First-principles data

Eu5Ru2O12 (C2/m), 300 K by r2SCAN => median free path (heat carriers) 67 nm, median speed (heat carriers) 2.7 km/s, median lifetime (heat carriers) 18 ps
C10H9BrCuNS (P-1) by r2SCAN+rVV10 => energy above hull 264 meV/atom, cohesive energy 4.84 eV/atom, density 2.07 g/cm³
Rb2TlSb (P2_1/m) by r2SCAN+rVV10 => energy above hull 0.0 meV/atom, cohesive energy 2.14 eV/atom, density 4.79 g/cm³, formation energy with spin-orbit coupling -0.452 eV/atom
AgBi5S8 (F-43m) by r2SCAN+rVV10 => formation energy -0.35 eV per atom
PrPdSn (P-62m) by r2SCAN => mean Bader basin volume (Pr) 21.0 Å³, mean Bader basin volume (Pd) 23.7 Å³, mean Bader basin volume (Sn) 25.6 Å³
Sc2Pd8Au (C2/m) by r2SCAN => colour CIELAB (L*) 80, colour CIELAB (a*) 1, colour CIELAB (b*) 1, colour CIELAB (C*) 2
BaSrCl4 (P4/mmm) by r2SCAN => highest zone-centre vibration of the computed cell 205.3 cm⁻¹, energy of mixing from SrCl2 and BaCl2 in the Fm-3m structure 8.051 meV/atom
Ga2SiSe (I-42d), Sn at the Ga position (SnGa) by r2SCAN with HSE06 band edges => emission width at 300 K (hole capture at charge 0) 0.33 eV
YZr6Sn4 (R-3m) by r2SCAN => formation energy -0.57 eV per atom
Ta5Nb4Sn2 (P-1) by r2SCAN => mean Bader basin volume (Ta) 18.4 Å³, mean Bader basin volume (Nb) 17.5 Å³, mean Bader basin volume (Sn) 22.2 Å³
Sr2MnSi2O7 (P-42_1m), 300 K by r2SCAN+U => lattice thermal conductivity within one 100 nm grain (a) 1.4 W/(m K), lattice thermal conductivity within one 100 nm grain (b) 1.4 W/(m K), lattice thermal conductivity within one 100 nm grain (c) 1.2 W/(m K)
C2H8ClNS (P2_1/c) by r2SCAN+rVV10 => electrons per atom (filled shells, C 2p) 2.9, band centre from the valence band top (filled shells, C 2p) -5.16 eV, electrons per atom (filled shells, H 1s) 0.6, band centre from the valence band top (filled shells, H 1s) -5.85 eV, electrons per atom (filled shells, N 2p) 3.8, band centre from the valence band top (filled shells, N 2p) -7.56 eV
CaYZn3 (Cmcm) by r2SCAN => field gradient Vzz (Ca) -0.39 ×10²¹ V/m², field gradient's asymmetry (Ca) 0.83, quadrupole coupling size (Ca) 0.387 MHz, highest NQR line (Ca) 0.077 MHz, field gradient Vzz (Y) -3.92 ×10²¹ V/m², field gradient's asymmetry (Y) 0.29
Zn(NO3)2·2H2O (P2_1/c) by r2SCAN+rVV10 => electron effective mass 5.80 electron masses
LiCd2GaS4 (I-42m), +3% biaxial strain in (001), no Poisson relaxation by HSE06 => computed smallest direct gap 2.877 eV, energy relative to the unstrained cell 12.88 meV/atom, mean in-plane stress, positive in tension 2.832 GPa
Nb2MnRh3 (Cmmm) by r2SCAN + SOC => orbital moments (spins along c, Nb) -0.013 μB